formula  space group  method  result
TlPbMn₂Cl₈  P3̄  r2SCAN+U+rVV10  energy above the ground-state hull 148 meV atom⁻¹; D_calc 4.03 g/cm^3; formation energy per atom including spin-orbit coupling -1.223 eV per atom
Y₂NiCoO₆  P2₁/c  r2SCAN+U  energy above the ground-state hull 0.0 meV atom⁻¹; D_calc 6.09 g/cm^3